Computed values

We ran r2SCAN+rVV10, harmonic, at constant volume on magnesium beryllium selenide (MgBe4Se5) in I-4 (element: Mg) and found that its harmonic heat capacity C_V at 298 K (r2SCAN) is 205 J/(mol K).
When Ba2Ir2Ga2B in C2/m is calculated with DFT (r2SCAN), the distance to the convex hull is 0.0 meV/atom, the cohesion energy is 4.92 eV per atom, the DOS(E_F) is 0.53 per eV per atom, the bare electronic specific heat coefficient γ is 8.75 mJ/(mol K²), the crystallographic density D_x is 8.03 g/cm^3 and the formation energy per atom including spin-orbit coupling is -0.599 eV per atom.
When the Ba-Au-Al compound BaAu2Al2 in I4/mmm is calculated with DFT (r2SCAN), the distance to the convex hull is 112 meV/atom, the cohesion energy is 3.79 eV per atom, the DOS(E_F) is 0.60 per eV per atom, the bare electronic specific heat coefficient γ is 7.05 mJ/(mol K²), the crystallographic density D_x is 8.28 g/cm^3 and the formation energy per atom including spin-orbit coupling is -0.596 eV per atom.
We ran PBEsol+DMFT on tantalum vanadium germanide (TaVGe) in Pnma and found that its electronic specific heat coefficient is 4.014 mJ/(mol K²).
We ran r2SCAN, harmonic on Sc2Ti2O7 in C2/m and found that its r2SCAN first phonon gap ω_top/ω_bottom (no gap = 1) is 1.02, its zero-point energy (r2SCAN) is 72.0 meV/atom and its phonon entropy at 298 K calculated with r2SCAN is 194 J/(mol K).
When TiHf3Se5Te3 in P3m1 (at 8 GPa) is calculated with PBEsol+DMFT, the electronic specific heat coefficient is 7.57 mJ/(mol K²).
We ran DFT (r2SCAN) on the Mg-Cu-Ga compound Mg3Cu2Ga in Fd-3m and found that its distance to the convex hull is 0.0 meV/atom, its cohesion energy is 2.82 eV per atom, its DOS(E_F) is 0.22 per eV per atom, its bare electronic specific heat coefficient γ is 3.18 mJ/(mol K²) and its crystallographic density D_x is 4.54 g/cm^3.
We ran DFT (r2SCAN) on Nd2PdGa12 in P4/nbm and found that its distance to the convex hull is 0.0 meV/atom, its DOS(E_F) is 0.24 per eV per atom, its bare electronic specific heat coefficient γ is 8.5 mJ/(mol K²) and its crystallographic density D_x is 7.17 g/cm^3.
When hafnium magnesium titanium antimonide (HfMgTi2Sb2) in I4mm (on the lattice of HfMgTi2Bi2) is calculated with PBEsol+DMFT, the electronic specific heat coefficient is 10.728 mJ/(mol K²).
We ran DFT (r2SCAN) on the La-Au-Zn compound La3Au2Zn3 in Cmcm and found that its distance to the convex hull is 38 meV/atom, its cohesion energy is 3.49 eV per atom, its DOS(E_F) is 0.79 per eV per atom, its bare electronic specific heat coefficient γ is 14.96 mJ/(mol K²), its crystallographic density D_x is 8.55 g/cm^3 and its formation energy per atom including spin-orbit coupling is -0.628 eV per atom.
We ran DFT (r2SCAN) on lanthanum ruthenium aluminum boride (LaRu2Al2B) in P4/mmm and found that its heat capacity at constant pressure (T = 300 K) is 130.8 J/(mol K), its specific heat capacity at room temperature is 0.323 kJ/(kg K) and its electronic heat capacity is 1.2 J/(mol K).
We ran DFT (r2SCAN) on the Sc-Rh-Pd-Pt compound ScRhPdPt in Pmmm and found that its distance to the convex hull is 42 meV/atom, its cohesion energy is 5.66 eV per atom, its DOS(E_F) is 1.01 per eV per atom, its bare electronic specific heat coefficient γ is 9.48 mJ/(mol K²), its crystallographic density D_x is 12.12 g/cm^3 and its formation energy per atom including spin-orbit coupling is -0.842 eV per atom.
We ran a learned potential, quasi-harmonic to first order, at constant pressure, without any electrons' part, on a structure that the potential relaxed and DFT didn't on hafnium zirconium nitride (HfZr2N4) in Fd-3m and found that its MLIP-predicted specific heat at constant pressure at room temperature is 133.0 J/(mol K).
When Cr2La2Si2N in C2/m is calculated with DFT (r2SCAN), the distance to the convex hull is 34 meV/atom, the cohesion energy is 4.92 eV per atom, the DOS(E_F) is 0.20 per eV per atom, the bare electronic specific heat coefficient γ is 3.36 mJ/(mol K²) and the crystallographic density D_x is 5.76 g/cm^3.
We ran PBEsol+DMFT on the Co-In-Cu compound CoIn4Cu5 in P3m1 and found that its electronic specific heat coefficient is 54.26 mJ/(mol K²).
We ran PBEsol+DMFT on the Ru-Co-Cu-Al compound RuCo2CuAl4 in I4/mmm and found that its electronic specific heat coefficient is 8.200 mJ/(mol K²).
We ran DFT (r2SCAN) on L12 Ir3Ti and found that its C_v(50 K) is 25.6 J/(mol K), its C_v(100 K) is 64.0 J/(mol K), its C_v(200 K) is 88.4 J/(mol K), its C_v(298 K) is 94.4 J/(mol K), its C_v(600 K) is 98.4 J/(mol K) and its C_v(1000 K) is 99.2 J/(mol K).
We ran DFT (r2SCAN) on a-Zr–W (73 at.% Zr and 27 at.% W) (remark: a learned potential made the glass) and found that its vibrational entropy (300 K) is 4.79 k_B per atom and its zero-point energy per atom is 24.1 meV/atom.
We ran PBEsol+DMFT on the Fe-Sn-Pb compound Fe3Sn2Pb in Amm2 and found that its electronic specific heat coefficient is 239.52 mJ/(mol K²).
We ran PBEsol+DMFT on the Nb-Rh-Zn compound NbRh2Zn in I4/mmm and found that its electronic specific heat coefficient is 3.808 mJ/(mol K²).
When beryllium gallium oxide (Be2Ga2O5) in Ima2 is calculated with r2SCAN, harmonic, the r2SCAN first phonon gap ω_top/ω_bottom (no gap = 1) is 1, the zero-point energy (r2SCAN) is 88.4 meV/atom and the phonon entropy at 298 K calculated with r2SCAN is 118.8 J/(mol K).
We ran DFT (r2SCAN) on Ba3Pd2Al9 in Immm and found that its distance to the convex hull is 70 meV/atom, its cohesion energy is 3.75 eV per atom, its DOS(E_F) is 0.39 per eV per atom, its bare electronic specific heat coefficient γ is 13.0 mJ/(mol K²) and its crystallographic density D_x is 4.32 g/cm^3.
We ran PBEsol+DMFT on SnTi2AsTe2 in P-4m2 and found that its electronic specific heat coefficient is 8.634 mJ/(mol K²).
We ran PBEsol+DMFT on WMoN in C2/m and found that its electronic specific heat coefficient is 4.479 mJ/(mol K²).